At the r²SCAN level, a random alloy of Ir0.75Rh0.25Ge in Pnma shows an E_form of -0.40 eV atom⁻¹.
According to r²SCAN, Nd6 O12 W1 in R3̄ has a hole effective mass in the ab plane of 2.8 m₀ and a hole effective mass along c of 9.9 m₀.
According to r2SCAN+rVV10, S1 Se1 Sn1 in P6₃mc has an electrostatic potential step across the monolayer of 0.30 eV, a monolayer thickness excluding van der Waals radii of 3.04 Å, a monolayer strain on release from the crystal of -0.2 %, a stacking period per layer in the parent crystal of 6.12 Å and a shortest interatomic distance between layers of 3.76 Å.
At the HSE06 level, Li4P2O8·4H2O in P21/c shows a calculated band gap of 6.37 eV.